* TaTiRu2 (#123): r²SCAN conventional cell volume 60.54 Å³, number of formula units Z 1, volume per atom 15.14 Å³